DFT results

Within r2SCAN, La₃Ni₂Cu₄ [C2/m] is found to have an imaginary part of the interband dielectric function at 0.5 eV of 46, an imaginary part of the interband dielectric function at 0.75 eV of 45, an imaginary part of the interband dielectric function at 1 eV of 37, an imaginary part of the interband dielectric function at 1.25 eV of 28, an imaginary part of the interband dielectric function at 1.5 eV of 24 and an imaginary part of the interband dielectric function at 2 eV of 17. Within HSE06, a (100) film of Pt2ZnGa2 (about 14 Å thick (on the ordered crystal's own axes), with Sn for the outermost Ga) is found to have a density of states within about 0.2 eV of the Fermi energy of 0.225 states/eV per atom. Within r2SCAN, Ba₂Mg₆Al [C2/m] is found to have a N_5d(E_F) of Ba in states/(eV·Ba atom) of 0.96 and a N_3p(E_F) of Al in states/(eV·Al atom) of 0.65. Ba₂CuOsO₆ [I4/mmm] was studied in r²SCAN+U, where its formation energy equals -2.03 eV atom⁻¹. Within r²SCAN+rVV10, C11H17F3N2O2 [P-1] is found to have an electron effective mass for density of states calculations of 5.8 m₀, a CB effective density of states at 300 K of 3.5e+20 cm^-3, an energy separation to the next conduction band of 0.20 eV, an effective mass of holes of 4.0 m₀, a m*_DOS,h of 4.7 m₀ and a valence band effective density of states N_v at 300 K of 2.6e+20 cm^-3. Within EAM (force field), Co₅Pt₂Ni [R3m] is found to have a bulk modulus B_0 of 185 GPa. the Cu(100)/1L-MoTe₂ contact was studied in r²SCAN+rVV10 with HSE06 band edges (remark: this method failed a lab check: a barrier's change between two contacts, against spectra), where its electron barrier height equals 0.542 eV and its hole barrier height equals 0.834 eV. BSi₂P [I-42d] was studied in PBEsol (remark: without LO-TO splitting), where its highest-frequency Γ mode without LO–TO splitting equals 762 cm⁻¹.